Computed values

crystal & symmetry & functional & result \\
\hline
W$_5$Mo$_7$ & C2/m, No. 12 & DFT (r2SCAN) & elastic modulus c$_{44}$ 123 GPa; elastic modulus c$_{55}$ 171 GPa; elastic modulus c$_{66}$ 123 GPa; elastic modulus c$_{15}$ -0.4 GPa; elastic modulus c$_{25}$ 0.7 GPa; elastic modulus c$_{35}$ 0.0 GPa \\
Sc$_4$CO$_2$N & I4/mmm, No. 139 & DFT (r2SCAN) & zz component of the C electric-field-gradient tensor in its principal axis system -0.05 ×10²¹ V/m²; quadrupole asymmetry parameter for carbon 0.00; zz component of the O electric-field-gradient tensor in its principal axis system -1.45 ×10²¹ V/m²; quadrupole asymmetry parameter for oxygen 0.00; abs(C$_Q$) for O 0.895 MHz; highest nuclear quadrupole resonance frequency of oxygen 0.268 MHz \\
Mg$_3$Cu$_2$Zn$_2$P$_4$ & P$\bar{3}$m1, No. 164 & HSE06+SOC & relaxation-time-normalized electrical conductivity of the undoped crystal parallel to the a axis at 300 K 0.36 ×10¹⁸ per Ω m s; relaxation-time-normalized electrical conductivity of the undoped crystal parallel to the a axis at 600 K 3.1 ×10¹⁸ per Ω m s; relaxation-time-normalized electrical conductivity of the undoped crystal parallel to the a axis at 900 K 7.5 ×10¹⁸ per Ω m s; intrinsic c-axis conductivity normalised by the relaxation time τ at 300 K 0.13 ×10¹⁸ per Ω m s; intrinsic c-axis conductivity normalised by the relaxation time τ at 600 K 1.2 ×10¹⁸ per Ω m s; intrinsic c-axis conductivity normalised by the relaxation time τ at 900 K 3.2 ×10¹⁸ per Ω m s \\
LaNiN & P42/mmc & DFT (r2SCAN) & volume 16.4 Å^3/atom \\